Calculated properties

Compound & Space group & System & Functional & Remark & Calculated band gap [eV] \\
\hline
monoclinic SmPO₄ & - & - & r2SCAN0 & 4f levels left out & 8.8 \\
LaPt₈ & I4/mmm & - & DFT (r2SCAN) & - & 0.0 \\
Ge₃As₂P & C2/m & - & hybrid DFT (HSE06) & - & 1.1 \\
Ba₃Mg₄Zn₂Sb₆ & P31m & uniaxial strain ε = -0.8% along [11-20] & hybrid DFT (HSE06) & - & 1.1 \\
Ti₂Ga & Cmcm & +1.5% [001]/[100] shear strain & DFT (r2SCAN) & - & 0.0 \\
Rb2AgO(NO3) & Pca21 & - & hybrid DFT (HSE06) & - & 2.2 \\
ScPt₅Zn₄ (110) & P4/mmm & 8.2-Å-thick slab & HSEsol & - & 0.0 \\
C₂₄H₂₀Si & P-42₁c & +1% equibiaxial strain in (110), other strain components zero & rVV10 & doubtful: the cell isn't fully relaxed & 3.9 \\